{"formula": "CePd4Al8", "sg": "I4/mmm", "xc": "DFT (PBE)", "volume of the conventional unit cell (Z = 2) [Å³]": 431.6}
{"formula": "Cs3Pr3NpS8", "sg": "R-3m", "xc": "r²SCAN+rVV10", "volume of the conventional unit cell (hexagonal axes, Z = 3) [Å³]": 1481}